With EAM (force field), we obtain for AuCu (Pm-3m) a volume of the conventional unit cell of 28.47 Å³ and a number of atoms in the cell of 2.
With PET-OMat-S (machine-learned potential), we obtain for V5Cr3 (P4/mmm) a volume of the conventional unit cell of 101.1 Å³ and a number of formula units Z of 1.
With DFT (r2SCAN), we obtain for Ca4SnO5 (P21/m) a volume of the conventional unit cell of 1163 Å³, a number of formula units Z of 8 and a volume per atom of 14.54 Å³.
Calculations on Pd6In2SnSb (P-6m2) with GAM yield a volume of the conventional unit cell of 200.3 Å³, a number of formula units Z of 1 and a volume per atom of 20.03 Å³.
Calculations on Pd2Sn3 (P63/mmc) with DFT (r2SCAN) yield a volume of the conventional unit cell (10 atoms) of 215.0 Å³.
Calculations on InB4P5 (Cm) with GFN1-xTB (tight binding) yield a volume of the conventional unit cell (Z = 2) of 285.9 Å³.
With DFT (r2SCAN), we obtain for AuIrSe4 (P2/m) a volume of the conventional unit cell (6 atoms) of 132.7 Å³.
Calculations on Ga5As2Sb3 (I-4m2) with PET-MAD-S 1.6 (machine-learned potential) yield a volume of the conventional unit cell of 527.7 Å³ and a number of formula units Z of 2.
With DFT (r2SCAN), we obtain for ThPa4P5 (I4/m) a volume of the conventional unit cell of 454.8 Å³, a number of atoms in the cell of 20 and a volume per atom of 22.74 Å³.
With optPBE-vdW, we obtain for La3YS8 (P1) (remark: doubtful: it relaxed to a cell whose proportions differ from the given one's by over 8%) a volume of the conventional unit cell (Z = 1) of 312.1 Å³.
With DFT (r2SCAN), we obtain for HfCuGa5 (P4/mmm) a volume of the conventional unit cell (Z = 1) of 115.8 Å³ and a volume per atom of 16.54 Å³.
With DFT (r2SCAN), we obtain for Zr8ZnAl5 (Cmmm) a volume of the conventional unit cell (Z = 2) of 547.4 Å³ and a volume per atom of 19.55 Å³.
With DFT (LDA), we obtain for Co2Ni (P4/nmm) a volume of the conventional unit cell (Z = 2) of 60.10 Å³ and a volume per atom of 10.02 Å³.
With DFT (r2SCAN), we obtain for BaEu3H4Cl4 (I4mm) a volume of the conventional unit cell (24 atoms) of 476.7 Å³.
With DFT (r2SCAN), we obtain for ordered NiGe0.5Si0.5 (Pmm2) a volume of the conventional unit cell (4 atoms) of 48.74 Å³.
Calculations on MgZnO2 (P3m1) with LDA+U yield a volume of the conventional unit cell of 44.36 Å³ and a number of formula units Z of 1.